First-principles data

PET-OMat-S (machine-learned potential) predicts that PtS (P42/mmc) has a unit cell volume (4 atoms) of 76.06 Å³. r2SCAN+rVV10 predicts that LuOs$_2$Si$_2$ (I4/mmm, #139) has a unit cell volume (Z = 2) of 161.4 Å³ and a volume per atom of 16.14 Å³. PBE+D3(BJ) gives PbGeP$_2$ (R3m, #160) a unit cell volume (hexagonal axes) of 323.5 Å³ and a number of atoms in the cell of 12. PBE predicts that CdCuSi (P6$_3$/mmc, #194) has a unit cell volume (Z = 2) of 104.0 Å³. r²SCAN predicts that D019 Ti3Sn (P63/mmc) has a unit cell volume (Z = 2) of 142.8 Å³. r²SCAN predicts that V$_7$Al$_{45}$ (C2/m, #12) has a unit cell volume of 1647 Å³, a number of atoms in the cell of 104 and a volume per atom of 15.84 Å³. r²SCAN predicts that BeB$_2$C$_2$ (P6$_3$/mmc, #194) has a unit cell volume of 156.0 Å³ and a number of formula units Z of 4. LDA predicts that VAg$_3$Cu$_2$ (P4/mmm, #123) (remark: not the ground state; doubtful) has a unit cell volume (6 atoms) of 82.90 Å³ and a volume per atom of 13.82 Å³. r2SCAN+rVV10 gives MgTi$_4$N$_5$ (C2/m, #12) a unit cell volume of 189.4 Å³ and a number of atoms in the cell of 20. r2SCAN+rVV10 predicts that BaPbF$_4$ (P4/nmm, #129) has a unit cell volume of 203.5 Å³ and a number of atoms in the cell of 12. PBEsol gives B2 caesium bromide a unit cell volume (Z = 1) of 76.50 Å³. r²SCAN predicts that CrWMn$_2$Rh$_{12}$ (I4/mmm, #139) has a unit cell volume (Z = 2) of 442.7 Å³ and a volume per atom of 13.83 Å³. r²SCAN gives Cs$_3$WAsSe$_3$ (Pnma, #62) a unit cell volume of 1272 Å³ and a number of formula units Z of 4. LDA gives In$_3$GaNAs$_3$ (Pm, #6) a unit cell volume of 181.4 Å³ and a number of atoms in the cell of 8. r2SCAN+D4 gives wurtzite GaN (P63mc) a unit cell volume of 45.20 Å³ and a number of atoms in the cell of 4. rMS-RPBEl predicts that Gd$_2$MoO$_2$ (I4/mmm, #139) has a unit cell volume of 199.1 Å³, a number of formula units Z of 2 and a volume per atom of 19.91 Å³. HSE06 gives calcium difluoride (CaF$_2$) (Pnma, #62) a unit cell volume (Z = 4) of 151.4 Å³ and a volume per atom of 12.62 Å³. r2SCAN+rVV10 predicts that BiTeS (C2/m, #12) has a unit cell volume of 364.7 Å³ and a number of atoms in the cell of 12. PBE predicts that YScO3 (Pmm2) has a unit cell volume of 71.36 Å³ and a number of atoms in the cell of 5. HISS gives RbNaH$_2$I$_4$ (I222, #23) a unit cell volume (16 atoms) of 583.1 Å³ and a volume per atom of 36.44 Å³. r2SCAN+rVV10 predicts that La$_3$BiTe$_2$ (Cmmm, #65) has a unit cell volume (24 atoms) of 830.4 Å³. PBE predicts that Mo$_2$Fe$_{21}$C$_6$ (Fm$\bar{3}$m, #225) has a unit cell volume (116 atoms) of 1146 Å³. PET-OMat-S (machine-learned potential) predicts that MoRuSe$_2$Te$_2$ (P2/m, #10) has a unit cell volume of 130.6 Å³ and a number of atoms in the cell of 6. PBEsol predicts that SrNiSi$_3$ (Fmm2, #42) has a unit cell volume of 333.1 Å³, a number of formula units Z of 4 and a volume per atom of 16.66 Å³.